HSE06+D3 run on Bi₃LuO₄Se₂ (space group P4mm, no. 99) finished: cell volume = 171.7 Å³, number of formula units Z = 1, volume per atom = 17.17 Å³
PBE run on W₃O₈ (space group Cmmm, no. 65) finished: cell volume (22 atoms) = 258.4 Å³
PBE+D3(BJ) run on Sn₂S₃Se (space group P3̄m1, no. 164) (remark: doubtful: it relaxed to a cell whose proportions differ from the given one's by over 8%) finished: cell volume = 265.9 Å³, number of atoms in the cell = 12
r²SCAN+U run on BeAlCrO4 (space group Pnma) finished: cell volume (28 atoms) = 239.7 Å³, volume per atom = 8.560 Å³
HSE06 run on pyrite-type nickel diselenide finished: cell volume (Z = 4) = 225.4 Å³
SCAN run on PtCs₂H₆ (space group Fm3̄m, no. 225) finished: cell volume (Z = 4) = 709.2 Å³
PBEsol run on zinc-blende cadmium(II) sulfide finished: cell volume = 198.4 Å³, number of atoms in the cell = 8, volume per atom = 24.80 Å³
r2SCAN run on cubic lead titanium oxide (space group Pm3̄m, no. 221) finished: cell volume (5 atoms) = 60.62 Å³